Calculated properties

1. Ga3VO7 [#160], O monovacancy, site 9b at 0.2 0.8 0.77, in the growth that favours it most: r2SCAN with HSE06 band edges (remark: further charges may be stable; The perfect crystal gains by a distortion that a defect or a carrier set off in another calculation, so it is probably unstable at 0 K, and these numbers are for the undistorted form) formation energy with Fermi level at valence band top (charge +2) -4.41 eV, formation energy with Fermi level at valence band top (charge +1) -1.05 eV, formation energy with Fermi level at valence band top (charge 0) 3.10 eV
2. Cu2ZnSnSeS3 [#1], substitutional Li on the Zn site, in the growth that favours it most: r2SCAN with HSE06 band edges formation energy with Fermi level at valence band top (charge 0) 0.72 eV, formation energy with Fermi level at valence band top (charge -1) 0.78 eV
3. AgNiSbS3 [P212121], interstitial H, in the growth that favours it most: r2SCAN with HSE06 band edges (remark: further charges may be stable) formation energy with Fermi level at valence band top (charge +1) 0.34 eV, formation energy with Fermi level at valence band top (charge 0) 1.48 eV, formation energy with Fermi level at valence band top (charge -1) 2.59 eV
4. BeSiAsP [Cc], C on P's site, in the growth that favours it most: r2SCAN with HSE06 band edges formation energy with Fermi level at valence band top (charge 0) 2.35 eV, formation energy with Fermi level at valence band top (charge -1) 2.39 eV
5. CaCuP [#194], Cu monovacancy, in the growth that favours it most: r2SCAN with HSE06 band edges formation energy with Fermi level at valence band top (charge 0) -0.06 eV, formation energy with Fermi level at valence band top (charge -1) -0.05 eV
6. ZnInGaO4 (IGZO) [#160], interstitial Mg atom, in the growth that favours it most: r2SCAN with HSE06 band edges (remark: further charges may be stable) formation energy with Fermi level at valence band top (charge +2) -3.08 eV, formation energy with Fermi level at valence band top (charge +1) -0.18 eV, formation energy with Fermi level at valence band top (charge 0) 2.80 eV
7. Ag2VO2(AsO4) [#2], interstitial H atom, in the growth that favours it most: r2SCAN with HSE06 band edges formation energy with Fermi level at valence band top (charge +1) -1.01 eV, formation energy with Fermi level at valence band top (charge 0) 1.08 eV, formation energy with Fermi level at valence band top (charge -1) 4.27 eV
8. BaAgScS3 [#62], Sc monovacancy, in the growth that favours it most: r2SCAN with HSE06 band edges formation energy with Fermi level at valence band top (charge 0) 1.81 eV, formation energy with Fermi level at valence band top (charge -3) 3.38 eV
9. BaCu2O2 [I41/amd], interstitial Cu, in the growth that favours it most: r2SCAN with HSE06 band edges formation energy with Fermi level at valence band top (charge +1) 0.34 eV
10. chalcopyrite-type zinc silicon diphosphide, substitutional Al on the Zn site, in the growth that favours it most: r2SCAN with HSE06 band edges formation energy with Fermi level at valence band top (charge +1) -0.97 eV, formation energy with Fermi level at valence band top (charge 0) 0.98 eV
11. Zr3Sn2Se8 [#12], Zr interstitial, in the growth that favours it most: r2SCAN+rVV10 with HSE06 band edges (remark: further charges may be stable) formation energy with Fermi level at valence band top (charge +4) -2.04 eV, formation energy with Fermi level at valence band top (charge +3) -1.17 eV, formation energy with Fermi level at valence band top (charge +2) -0.29 eV, formation energy with Fermi level at valence band top (charge +1) 0.60 eV, formation energy with Fermi level at valence band top (charge 0) 1.49 eV
12. YSc3O6 [#11], substitutional Mg on the Sc site, site 2e at 0.45 0.25 0.33, in the growth that favours it most: r2SCAN with HSE06 band edges formation energy with Fermi level at valence band top (charge +1) 1.09 eV, formation energy with Fermi level at valence band top (charge 0) 1.40 eV, formation energy with Fermi level at valence band top (charge -1) 2.04 eV
13. Sr2ScSbO6 [P21/c], interstitial H, in the growth that favours it most: r2SCAN with HSE06 band edges formation energy with Fermi level at valence band top (charge +1) -1.53 eV, formation energy with Fermi level at valence band top (charge 0) 3.34 eV, formation energy with Fermi level at valence band top (charge -1) 7.02 eV
14. Ba3ZnON2 [#123], substitutional C on the N site, in the growth that favours it most: r2SCAN with HSE06 band edges formation energy with Fermi level at valence band top (charge +1) 2.92 eV, formation energy with Fermi level at valence band top (charge 0) 3.48 eV, formation energy with Fermi level at valence band top (charge -1) 4.30 eV
15. Ca2SnO4 (dicalcium stannate) [#55], substitutional N on the O site, site 4g at 0.23 0.05 0, in the growth that favours it most: r2SCAN with HSE06 band edges formation energy with Fermi level at valence band top (charge 0) 2.94 eV, formation energy with Fermi level at valence band top (charge -1) 5.46 eV
16. Ag2(NO3)Br [#62], interstitial H atom, in equilibrium with the phases into which the crystal would decompose: r2SCAN with HSE06 band edges (remark: By its imaginary polar vibration the perfect crystal would distort at 0 K, and these numbers are for the undistorted form) formation energy with Fermi level at valence band top (charge +1) 0.17 eV, formation energy with Fermi level at valence band top (charge -1) 4.00 eV